First-principles data

With r2SCAN+U, we obtain for the (10-1) facet of VMnLa<sub>2</sub>O<sub>6</sub> (space group P2<sub>1</sub>/c) (O-terminated, with O and O beneath, from the bulk band edges) an E<sub>vac</sub> − E<sub>VBM</sub> of 4.11 eV. With TPSS, we obtain for MoTaN (space group P4/nmm) a N(E) within ~0.2 eV of E<sub>F</sub> of 0.257 states/eV per atom. Calculations on RhLaAs (space group I4<sub>1</sub>md) with DFT (PBEsol) yield a heat of formation of -1.14 eV/atom. With DFT (r2SCAN), we obtain for ZnSc<sub>2</sub>C (space group P4/nmm) a ρ<sub>calc</sub> of 4.37 g/cm3, a decomposition energy (negative if stable) of 119 meV per atom, a cohesive energy E<sub>c</sub> of 4.75 eV/atom and a total density of states (TDOS) at E<sub>F</sub> of 0.27 per eV per atom. With DFT (r2SCAN), we obtain for a neutral Pd vacancy in In<sub>4</sub>Pd<sub>2</sub>Y<sub>5</sub> (space group Pbam) (at the Pd-rich extreme) a defect formation enthalpy ΔH<sub>f</sub> of 2.13 eV. Calculations on AgBaSbSe<sub>3</sub> (space group P2<sub>1</sub>/m) with r2SCAN+rVV10 yield an elastic stiffness C11 of 43.0 GPa, an elastic stiffness C12 of 31.4 GPa, an elastic stiffness C13 of 30.9 GPa, an elastic stiffness C22 of 72.1 GPa, an elastic stiffness C23 of 27.1 GPa and an elastic stiffness C33 of 76.5 GPa. With r2SCAN+U, we obtain for VTaSr<sub>2</sub>O<sub>6</sub> (space group P2<sub>1</sub>/c) a Curie-Weiss temperature θ<sub>CW</sub> of -34 K. Calculations on V<sub>5</sub>Nb (space group P-3m1) with PET-OMat-S (machine-learned potential) yield a heat of formation of 0.04 eV/atom. With DFT (r2SCAN), we obtain for Mg2ZnS3 (space group Cc) (remark: signs depend on the cell's orientation) an electro-optic tensor element r<sub>33</sub> of 0.70 pm/V, an electro-optic tensor element r<sub>62</sub> of 0.41 pm/V, an electro-optic tensor element r<sub>21</sub> of 0.39 pm/V, an electro-optic tensor element r<sub>11</sub> of -0.38 pm/V, an electro-optic tensor element r<sub>42</sub> of -0.33 pm/V and an electro-optic tensor element r<sub>23</sub> of -0.31 pm/V. With r2SCAN+SOC, we obtain for Co2NiGe2 (space group R3m) (+0.8% uniaxial strain along [11-20]) a N(E) within ~0.2 eV of E<sub>F</sub> of 0.494 states/eV per atom. With MVS, we obtain for SrO<sub>2</sub> (space group I4/mmm) (at 12 gigapascals) a calculated E<sub>g</sub> of 3.29 eV. Calculations on the (0001) facet of In<sub>3</sub>Se<sub>4</sub> (space group R-3m) with r2SCAN+rVV10 yield a surface energy of 0.14 J m-2. Calculations on ZrCoBi(110) covered by GaSb(110) with r2SCAN+rVV10 with HSE06 band edges yield a valence-band offset (GaSb minus ZrCoBi) of 0.23 eV and a conduction-band offset (GaSb minus ZrCoBi) of -0.45 eV. With r2SCAN shifted to the HSE06 gap, we obtain for HfO<sub>2</sub> (space group Pbca) a long-wavelength refractive index of 2.07, an electronic dielectric constant of 4.28, a real part of the complex refractive index at 589 nm of 2.10, a zero-frequency electronic birefringence Δn(0) of 0.060, an optical anisotropy Δn (589 nm) of 0.065 and an Abbe coefficient of 48. In the lab, HfO2 (phase not stated) shows a refractive index of 2.122 (at 589 nm) and an electronic permittivity of 4 (refractive index squared). Calculations on K2Se (space group Fdd2) with DFT (PBEsol) (remark: without LO-TO splitting) yield a top zone-centre optical mode of 155 cm^-1. Calculations on K<sub>3</sub>ErS<sub>3</sub>O<sub>12</sub> (space group Pc) with DFT (r2SCAN) yield a m<sub>h</sub> at 7° to [001] of 43 mₑ.